{"compound": "BaLaGa₃O₇", "space_group": "Cmm2, #35", "method": "r2SCAN", "ion-clamped dielectric constant (r²SCAN)": 3.46}